DFT (r2SCAN) run on orthorhombic NiLiSi2 (Cmcm) finished: cell volume = 204.3 Å³, number of atoms in the cell = 16, volume per atom = 12.77 Å³